DFT (r2SCAN) predicts that Mn₇Si [No. 225] has a unit-cell volume of 454.1 Å³ and a number of atoms in the cell of 32. PBE+U gives CrYO₄ [No. 88] a cell volume V (24 atoms) of 288.5 Å³. DFT (LDA) gives L12 Zn₃Nb [No. 221] a unit cell volume of 55.61 Å³ and a number of formula units Z of 1. BEEF-vdW gives Sc6Sn2N [Fm-3m] a cell volume of 728.4 Å³, a number of formula units Z of 4 and a volume per atom of 20.23 Å³. EAM (force field) gives W2Co2Ni3 [Cmmm] a volume of the unit cell of 178.1 Å³ and a number of atoms in the cell of 14. DFT (r2SCAN) predicts that Sn₅Ge₁₁ [No. 156] has a unit cell volume of 424.5 Å³, a number of formula units Z of 1 and a volume per atom of 26.53 Å³. DFT (r2SCAN) gives FeCeSi [No. 109] a volume of the unit cell of 241.0 Å³ and a number of atoms in the cell of 12. rigid-ion Morse (force field) gives GeSi₃O₈ [No. 71] a cell volume V (48 atoms) of 413.6 Å³ and a volume per atom of 8.618 Å³. rigid-ion Morse (force field) predicts that ferroelectric orthorhombic ZrO₂ has a unit cell volume of 136.9 Å³, a number of formula units Z of 4 and a volume per atom of 11.41 Å³. hybrid DFT (HSE06) gives RbPSe3 [Immm] a unit cell volume of 669.4 Å³, a number of atoms in the cell of 20 and a volume per atom of 33.47 Å³. optB86b-vdW gives WC2 [R-3m] a conventional cell volume (hexagonal axes) of 77.42 Å³, a number of formula units Z of 3 and a volume per atom of 8.602 Å³. DFT (r2SCAN) gives Nb₂Ba₄O₉ [No. 189] a volume of the unit cell (45 atoms) of 779.8 Å³. SevenNet-l3i5 (machine-learned potential) predicts that Ge₂Te₂Se [No. 36] (remark: doubtful: it relaxed to a cell whose proportions differ from the given one's by over 8%) has a unit cell volume of 547.4 Å³ and a number of formula units Z of 4. SevenNet-l3i5 (machine-learned potential) gives B2 IrAl [No. 221] a cell volume (Z = 1) of 27.46 Å³. HSEsol predicts that BaS [No. 194] has a cell volume V (Z = 6) of 383.6 Å³. PET-MAD-S 1.6 (machine-learned potential) predicts that NbHf₃C₂Si₂ [No. 156] has a unit cell volume (8 atoms) of 120.4 Å³ and a volume per atom of 15.05 Å³. DFT (r2SCAN) gives NbThGe [No. 139] a volume of the conventional unit cell (12 atoms) of 272.8 Å³. PET-OMAD-S (machine-learned potential) gives NbSiC₂ [No. 160] a volume of the unit cell (hexagonal axes, 12 atoms) of 145.9 Å³. r²SCAN+rVV10 gives MgSeO3 [Pnma] a unit cell volume (Z = 4) of 224.4 Å³. DFT (LDA) predicts that Sc₂Te₃ [No. 15] has a cell volume (Z = 4) of 551.5 Å³. DFT (r2SCAN) gives AlMoNb₂ [No. 131] a volume of the conventional unit cell of 269.4 Å³, a number of formula units Z of 4 and a volume per atom of 16.84 Å³. DFT (PBEsol) predicts that Al₄AuPd [No. 123] has a cell volume V (Z = 1) of 105.2 Å³. PET-MAD-S 1.6 (machine-learned potential) gives Cu₃AuMg₄ [No. 123] a unit cell volume of 126.3 Å³, a number of atoms in the cell of 8 and a volume per atom of 15.78 Å³. r²SCAN+rVV10 gives Y3Pd7Au2 [P4/mmm] a conventional cell volume of 207.5 Å³ and a number of atoms in the cell of 12.